{"formula": "tetragonal AlAuTa", "sg": "P4/nmm, #129", "xc": "PBEsol", "ρλ perpendicular to the c-axis [10⁻¹⁶ Ω m²]": 10.45, "c-axis resistivity scaling figure of merit (ρ0λ) [10⁻¹⁶ Ω m²]": 26.43, "Poisson's ratio (Hill)": 0.347, "aggregate compressional wave velocity VP [km/s]": 4.108, "S-wave velocity of the polycrystalline material [km/s]": 1.988, "Debye temperature (elastic) [K]": 259.8}